First-principles data

| Compound | Space group | System | Theory | Remark | ω_max(Γ) [1/cm] |
|---|---|---|---|---|---|
| SnAl2Ru3 | P-3m1 | on the lattice of Fe3Al2Sn | MACE-MPA-0 (machine-learned potential) | without LO-TO splitting | 385 |
| LiAuZn2Ge | I4mm | - | DFT-PBEsol | without LO-TO splitting | 247 |
| TaLuS4 | C2/c | +1% uniaxial strain along [001] | PET-MAD-S 1.6 (machine-learned potential) | without LO-TO splitting | 439 |
| HfMnRhCo | F-43m | - | PET-OMat-S (machine-learned potential) | without LO-TO splitting | 201 |